{"formula": "FeIr2", "sg": "#12", "xc": "DFT (r2SCAN)", "remark": "metallic, and in good metals electrons carry most of the heat", "Pugh ratio (K/G)": 1.92, "longitudinal elastic wave velocity (v_l) [km/s]": 5.15, "shear wave velocity [km/s]": 2.86, "Debye sound velocity v_D [km/s]": 3.18, "Debye temperature θ_D [K]": 397, "amorphous limit of the lattice thermal conductivity [W/m·K]": 1.1}
{"formula": "Y3ScS4", "sg": "#65", "xc": "DFT (r2SCAN)", "remark": "metallic, and in good metals electrons carry most of the heat", "Pugh ratio (K/G)": 2.01, "longitudinal elastic wave velocity (v_l) [km/s]": 6.10, "shear wave velocity [km/s]": 3.33, "Debye sound velocity v_D [km/s]": 3.72, "Debye temperature θ_D [K]": 406, "amorphous limit of the lattice thermal conductivity [W/m·K]": 0.96}
{"formula": "CeAgGe", "sg": "#186", "xc": "DFT (r2SCAN)", "Pugh ratio (K/G)": 1.69, "longitudinal elastic wave velocity (v_l) [km/s]": 4.14, "shear wave velocity [km/s]": 2.38, "Debye sound velocity v_D [km/s]": 2.64, "Debye temperature θ_D [K]": 276, "amorphous limit of the lattice thermal conductivity [W/m·K]": 0.61}
{"formula": "Ti4CrIn3", "sg": "#123", "xc": "DFT (r2SCAN)", "remark": "metallic, and in good metals electrons carry most of the heat", "Pugh ratio (K/G)": 2.05, "longitudinal elastic wave velocity (v_l) [km/s]": 5.16, "shear wave velocity [km/s]": 2.81, "Debye sound velocity v_D [km/s]": 3.13, "Debye temperature θ_D [K]": 357, "amorphous limit of the lattice thermal conductivity [W/m·K]": 0.88}
{"formula": "C9H6N6", "sg": "P-1", "xc": "r2SCAN+rVV10", "Pugh ratio (K/G)": 1.97, "longitudinal elastic wave velocity (v_l) [km/s]": 3.69, "shear wave velocity [km/s]": 2.03, "Debye sound velocity v_D [km/s]": 2.26, "Debye temperature θ_D [K]": 317, "amorphous limit of the lattice thermal conductivity [W/m·K]": 0.95}
{"formula": "Sc6CuSb2", "sg": "#189", "xc": "DFT (r2SCAN)", "remark": "metallic, and in good metals electrons carry most of the heat", "Pugh ratio (K/G)": 1.72, "longitudinal elastic wave velocity (v_l) [km/s]": 5.30, "shear wave velocity [km/s]": 3.03, "Debye sound velocity v_D [km/s]": 3.37, "Debye temperature θ_D [K]": 356, "amorphous limit of the lattice thermal conductivity [W/m·K]": 0.80}
{"formula": "Ba2Zn4In3Sn", "sg": "#115", "xc": "DFT (r2SCAN)", "remark": "metallic, and in good metals electrons carry most of the heat", "Pugh ratio (K/G)": 2.17, "longitudinal elastic wave velocity (v_l) [km/s]": 3.40, "shear wave velocity [km/s]": 1.82, "Debye sound velocity v_D [km/s]": 2.03, "Debye temperature θ_D [K]": 205, "amorphous limit of the lattice thermal conductivity [W/m·K]": 0.45}
{"formula": "ScCoSi", "sg": "#62", "xc": "DFT (r2SCAN)", "remark": "metallic, and in good metals electrons carry most of the heat", "Pugh ratio (K/G)": 1.42, "longitudinal elastic wave velocity (v_l) [km/s]": 6.99, "shear wave velocity [km/s]": 4.21, "Debye sound velocity v_D [km/s]": 4.66, "Debye temperature θ_D [K]": 569, "amorphous limit of the lattice thermal conductivity [W/m·K]": 1.4}